GGA-PBEsol run on Cs2MgCl4 in I4/mmm, (100) surface, 10.1 Å film finished: valence band maximum below the vacuum level = 5.71 eV